InBGe (P6_3/mmc, No. 194) was studied in GGA-PBE, where its conventional cell volume equals 118.2 Å³, its number of atoms in the cell equals 6 and its volume per atom equals 19.70 Å³.
Within GGA-PBEsol, Pb2SbNbO6 (P4/mmm) is found to have a conventional cell volume (10 atoms) of 139.9 Å³.
SrCu2S2 (I4/mmm, No. 139) was studied in PET-OMAD-S (machine-learned potential), where its conventional cell volume (Z = 2) equals 171.5 Å³.
Within r²SCAN, MnCrHf4Nb2N6 (P4mm) is found to have a conventional cell volume of 163.7 Å³ and a number of formula units Z of 1.
Fe3Ni (Pm-3m, No. 221) was studied in SevenNet-l3i5 (machine-learned potential), where its conventional cell volume equals 46.35 Å³, its number of atoms in the cell equals 4 and its volume per atom equals 11.59 Å³.
Within PET-OMAD-S (machine-learned potential), Sn7Si (I-42m, No. 121) is found to have a conventional cell volume of 407.5 Å³ and a number of formula units Z of 2.
Y3ScO (Pm-3m, No. 221) was studied in WC, where its conventional cell volume equals 111.5 Å³ and its number of formula units Z equals 1.
Ba2MgTe2I2 (I4/mmm, No. 139) was studied in LAK, where its conventional cell volume equals 583.1 Å³ and its number of atoms in the cell equals 14.
TlGaS2 (P3m1) was studied in r2SCAN+D4, where its conventional cell volume equals 194.4 Å³ and its number of atoms in the cell equals 8.
CoGa3Si2O10 (P2_12_12, No. 18) was studied in r²SCAN, where its conventional cell volume (Z = 2) equals 361.3 Å³.
magnesium zirconate (MgZrO3) (R-3c, No. 167) was studied in MACE-MPA-0 (machine-learned potential), where its conventional cell volume (hexagonal axes, Z = 6) equals 373.9 Å³ and its volume per atom equals 12.46 Å³.
K2Cd2PSb (P3m1, No. 156) was studied in GGA-PBE, where its conventional cell volume equals 217.1 Å³ and its number of atoms in the cell equals 6.